Computed values

compound & space group & theory & optical dielectric constant calculated with r2SCAN \\
\hline
Cs2SnI2Cl2 & Fmm2 & DFT-r2SCAN & 3.97 \\
chalcopyrite AgAlS2 & I-42d & DFT-r2SCAN & 5.26 \\
Cu$_{3}$Rb$_{3}$As$_{2}$ & R-3m, No. 166 & DFT-r2SCAN & 6.23 \\
Tl$_{2}$HfB$_{2}$O$_{6}$ & R-3m, No. 166 & DFT-r2SCAN & 4.14 \\
SiP2O7 & P63/m & DFT-r2SCAN & 2.51 \\
alpha-gallium germanium telluride & - & DFT-r2SCAN & 10.51 \\
SrCdSbH & P3m1 & DFT-r2SCAN & 9.71 \\
ordered InSe$_{0.5}$S$_{0.5}$ & C2/c, No. 15 & DFT-r2SCAN & 11.23 \\
lead metastannate (PbSnO$_{3}$) & R3c, No. 161 & DFT-r2SCAN & 5.43 \\
Ra2TiO4 & Cmcm & DFT-r2SCAN & 4.56 \\
GaTlCs$_{2}$H$_{4}$ & Amm2, No. 38 & DFT-r2SCAN & 7.00 \\
Al$_{3}$NaP$_{2}$Se$_{2}$ & P-4m2, No. 115 & DFT-r2SCAN & 5.38 \\